With PET-MAD-S 1.6 (machine-learned potential), we obtain for SrNa2SiS3Se [P1] (on the lattice of SrAg2SiS3Se) a lowest optical phonon at the zone centre (negative if imaginary) of 14.02 cm⁻¹. With PBEsol, we obtain for PdNi2Ga [P4/mmm] (on the lattice of PdNi2Al) a lowest optical phonon at the zone centre (negative if imaginary) of 126.2 cm⁻¹. Calculations on Mo2VNb5 [C2] (-4.5% uniaxial deformation along [100]) with r²SCAN yield a lowest optical phonon at the zone centre (negative if imaginary) of 150.7 cm⁻¹. With PET-OMat-S+D3(BJ) (machine-learned potential), we obtain for orthorhombic mercury monoxide (+1.5% uniaxial deformation along [100]) a lowest optical phonon at the zone centre (negative if imaginary) of 40.47 cm⁻¹.